When Sr(0001) on a cubic C(111) substrate is calculated with r2SCAN+rVV10 with HSE06 band edges (remark: this method failed a lab check: a barrier's change between two metals on one substrate), the n-type Schottky barrier height is 3.88 eV and the p-type Schottky barrier height is 1.42 eV.

We ran r2SCAN with HSE06 band edges on ScSi on BeTe(110) (remark: this method failed a lab check: a barrier's change between two contacts on one III–V crystal; this method failed a lab check: a barrier's change between two nitrides or other such compounds on Si or Ge) and found that its n-type Schottky barrier height is 1.43 eV and its p-type Schottky barrier height is 0.978 eV.

We ran r2SCAN with HSE06 band edges on Ba/AlGaN2(10-10) (remark: this method failed its lab check) and found that its n-type Schottky barrier height is 1.10 eV and its p-type Schottky barrier height is 3.08 eV.

We ran r2SCAN with hybrid band edges on a-Sc0.8Al0.2O1.5 in contact with Ge (remark: a learned potential made the glass; this method failed its lab check) and found that its band offset CBM(Sc0.8Al0.2O1.5) − CBM(Ge) is 2.774 eV and its band offset VBM(Ge) − VBM(Sc0.8Al0.2O1.5) is 2.645 eV.